Simulation summary

r2SCAN+rVV10 run on ordered Hg0.25Zn0.75Se in I-42m, #121 finished: volume of the unit cell = 382.1 Å³, number of atoms in the cell = 16, volume per atom = 23.88 Å³
r2SCAN+rVV10 run on Mo2SSe3 in Pm, #6 finished: volume of the unit cell = 124.0 Å³, number of formula units Z = 1
RPBE run on SnGeO4 in Cmmm, #65 finished: volume of the unit cell = 137.0 Å³, number of formula units Z = 2
r2SCAN run on hafnium nitride (HfN) in P6_3/mmc, #194 finished: volume of the unit cell = 46.03 Å³, number of formula units Z = 2, volume per atom = 11.51 Å³
PBEsol run on ordered W0.5Mo0.5N in P-3m1, #164 finished: volume of the unit cell = 39.56 Å³, number of atoms in the cell = 4, volume per atom = 9.889 Å³
HSE06 run on CuNi(TeO3)2 in P21/m finished: volume of the unit cell (20 atoms) = 240.4 Å³
HSE06 run on wurtzite beryllium sulfide in P6_3mc, #186 finished: volume of the unit cell (Z = 2) = 57.28 Å³
r2SCAN+U run on NiScRhO5 in Cc, #9 finished: volume of the unit cell = 331.8 Å³, number of atoms in the cell = 32, volume per atom = 10.37 Å³
PBEsol run on InBiTaSbO8 in Cm, #8 finished: volume of the unit cell = 324.8 Å³, number of formula units Z = 2
PBE run on LaIn3 in Pm-3m finished: volume of the unit cell = 110.4 Å³, number of formula units Z = 1
r2SCAN run on Ca2AuB in R3m finished: volume of the unit cell (hexagonal axes) = 305.4 Å³, number of atoms in the cell = 12, volume per atom = 25.45 Å³
PBEsol run on cubic lanthanum ferrite in Pm-3m, #221 (remark: doubtful) finished: volume of the unit cell (Z = 1) = 55.11 Å³
r2SCAN run on ScZrSi2 in Pmmn, #59 finished: volume of the unit cell (8 atoms) = 142.6 Å³
PBEsol run on potassium hydroxide (KOH) in P2_1/c, #14 finished: volume of the unit cell (12 atoms) = 158.3 Å³
r2SCAN run on niningerite (magnesium sulfide) finished: volume of the unit cell (8 atoms) = 140.0 Å³
r2SCAN+rVV10 run on Ca2LaN in P4/nmm, #129 finished: volume of the unit cell (Z = 2) = 231.0 Å³
PBEsol run on BaLaZn2Ge2 in P-3m1, #164 finished: volume of the unit cell = 146.5 Å³, number of atoms in the cell = 6
r2SCAN+rVV10 run on Sn2BiF in P-62c finished: volume of the unit cell = 708.7 Å³, number of formula units Z = 6
HSE06 run on cadmium telluride (CdTe) in Pbca, #61 finished: volume of the unit cell = 596.3 Å³, number of formula units Z = 8, volume per atom = 37.27 Å³
PBE run on Th3CN2 in Immm finished: volume of the unit cell (12 atoms) = 216.1 Å³, volume per atom = 18.01 Å³
r2SCAN+rVV10 run on AgAuBr3Cl in C2, #5 finished: volume of the unit cell = 641.8 Å³, number of formula units Z = 4
PBEsol run on Sn4Si3 in R3m finished: volume of the unit cell (hexagonal axes, 42 atoms) = 1174 Å³, volume per atom = 27.95 Å³
SCAN run on IrAg in P-6m2, #187 finished: volume of the unit cell (Z = 1) = 30.31 Å³
PBEsol run on Ba2Zn7Ge in P-4m2, #115 finished: volume of the unit cell (10 atoms) = 210.9 Å³